Calculated properties

Crystal, Space group, Functional, Result
rhombohedral Ca₂PdSi, #160, r²SCAN+rVV10, nearest neighbours (Pd–Si) 2.42 Å; nearest neighbours (Ca–Pd) 3.07 Å; nearest neighbours (Ca–Si) 3.07 Å
Mg2In5, I4/mmm, r2SCAN, nearest neighbours (In–In) 2.90 Å; nearest neighbours (Mg–In) 3.12 Å
RaFeOsO6, P312, r²SCAN+U, nearest neighbours (Os–O) 1.88 Å; nearest neighbours (Fe–O) 2.00 Å; nearest neighbours (Ra–O) 2.80 Å
monoclinic AlHf₄Si₄, #12, r2SCAN, nearest neighbours (Si–Si) 2.39 Å; nearest neighbours (Al–Si) 2.49 Å; nearest neighbours (Hf–Si) 2.66 Å
monoclinic AuCu₆Pd₃, #11, r2SCAN, nearest neighbours (Cu–Cu) 2.54 Å; nearest neighbours (Pd–Cu) 2.54 Å; nearest neighbours (Cu–Au) 2.58 Å
TiMoGe4, C2/m, r2SCAN, nearest neighbours (Mo–Ge) 2.70 Å; nearest neighbours (Ge–Ge) 2.71 Å; nearest neighbours (Ti–Ge) 2.73 Å
tetragonal Au₂CdO₄, #88, r2SCAN, nearest neighbours (Au–O) 2.01 Å; nearest neighbours (Cd–O) 2.38 Å
monoclinic AsCrTe₄, #10, r²SCAN+rVV10, nearest neighbours (Cr–Te) 2.67 Å; nearest neighbours (As–Te) 2.85 Å
tetragonal PaSbTe, #129, r²SCAN+rVV10, nearest neighbours (Sb–Sb) 3.07 Å; nearest neighbours (Pa–Te) 3.22 Å
tetragonal HPSrTc, #129, r2SCAN, nearest neighbours (Tc–P) 2.39 Å; nearest neighbours (Sr–H) 2.43 Å
orthorhombic Ca₃N₃Os, #63, r2SCAN, nearest neighbours (Os–N) 1.88 Å; nearest neighbours (Ca–N) 2.36 Å
rhombohedral GaNi₈Zr₃, #160, r2SCAN, nearest neighbours (Ni–Ni) 2.39 Å; nearest neighbours (Ni–Ga) 2.66 Å; nearest neighbours (Zr–Ni) 2.72 Å
hexagonal GeInMg₄Pt₂, #187, r2SCAN, nearest neighbours (Pt–Ge) 2.60 Å; nearest neighbours (Pt–In) 2.60 Å; nearest neighbours (Mg–Pt) 2.80 Å
EuIn2, P63/mmc, r2SCAN, nearest neighbours (In–In) 2.97 Å; nearest neighbours (Eu–In) 3.30 Å
monoclinic At₂Br₃Fr₆, #12, r²SCAN+rVV10, nearest neighbours (Fr–Br) 3.69 Å; nearest neighbours (Fr–At) 3.95 Å
Y8InS4, I4/m, r²SCAN+rVV10, nearest neighbours (Y–S) 2.69 Å; nearest neighbours (Y–In) 3.32 Å
rhombohedral InK₄Np₃S₈, #166, r²SCAN+rVV10, nearest neighbours (In–S) 2.73 Å; nearest neighbours (Np–S) 2.80 Å; nearest neighbours (K–S) 3.17 Å
orthorhombic AlBi₂Li₃, #72, r2SCAN, nearest neighbours (Al–Bi) 2.80 Å; nearest neighbours (Li–Bi) 2.88 Å
triclinic C₁₈H₃₄MnN₄O₁₄, #2, r²SCAN+rVV10, nearest neighbours (H–O) 0.98 Å; nearest neighbours (N–H) 1.02 Å; nearest neighbours (H–C) 1.08 Å; nearest neighbours (C–O) 1.26 Å; nearest neighbours (N–C) 1.33 Å; nearest neighbours (C–C) 1.36 Å
tetragonal Mg₈Rh₄Sr, #139, r2SCAN, nearest neighbours (Mg–Rh) 2.73 Å; nearest neighbours (Sr–Mg) 3.05 Å
tetragonal Ga₃PdY₂Zn₄, #115, r2SCAN, nearest neighbours (Zn–Ga) 2.39 Å; nearest neighbours (Pd–Zn) 2.52 Å; nearest neighbours (Y–Ga) 3.14 Å
monoclinic Ir₂Se₅Sn, #10, r²SCAN+rVV10, nearest neighbours (Ir–Se) 2.44 Å; nearest neighbours (Sn–Se) 2.53 Å
tetragonal Pt₄RuSc₅, #123, r2SCAN, nearest neighbours (Sc–Ru) 2.77 Å; nearest neighbours (Sc–Pt) 2.82 Å
orthorhombic Ag₂Ga₉Mg₃, #71, r2SCAN, nearest neighbours (Ga–Ga) 2.49 Å; nearest neighbours (Ag–Ga) 2.70 Å; nearest neighbours (Mg–Ag) 3.01 Å; nearest neighbours (Mg–Ga) 3.02 Å